r²SCAN predicts that Al2GeSe (space group I-42d) has a volume of the unit cell (16 atoms) of 378.4 Å³ and a volume per atom of 23.65 Å³. HSE predicts that Zn3MoO6 (space group R-3) has a volume of the unit cell (hexagonal axes, Z = 6) of 661.6 Å³. rev-vdW-DF2 predicts that Li2ZrN2 (lithium zirconium nitride) (space group P-3m1) has a volume of the unit cell (Z = 1) of 50.50 Å³. r2SCAN+rVV10 predicts that MoNbO5Br (space group Cm) has a volume of the unit cell of 245.6 Å³, a number of atoms in the cell of 16 and a volume per atom of 15.35 Å³. GGA-PBEsol gives HfVTiN3 (hafnium vanadium titanium nitride) (space group P3m1) a volume of the unit cell (Z = 1) of 58.38 Å³. r²SCAN predicts that intermetallic CaLaAgSn (space group F-43m) has a volume of the unit cell (16 atoms) of 451.4 Å³. r²SCAN predicts that LaLuSc2O6 (space group I-42m) has a volume of the unit cell of 252.2 Å³ and a number of atoms in the cell of 20. GGA-PBEsol gives CdTa2O6 (cadmium tantalum oxide) (space group C2/m) a volume of the unit cell of 238.6 Å³ and a number of atoms in the cell of 18. r2SCAN+rVV10 gives In2SiS5 (space group P63/mmc) a volume of the unit cell of 345.0 Å³, a number of atoms in the cell of 16 and a volume per atom of 21.56 Å³. r²SCAN gives Hf4C2SO (space group C2/m) a volume of the unit cell of 215.9 Å³ and a number of atoms in the cell of 16. r2SCAN+rVV10 predicts that intermetallic La3NiAu3 (space group Imm2) has a volume of the unit cell of 349.6 Å³ and a number of atoms in the cell of 14. PET-MAD-S 1.6+D3(BJ) (machine-learned potential) gives ScInN2 (space group Cm) a volume of the unit cell of 378.0 Å³ and a number of atoms in the cell of 32.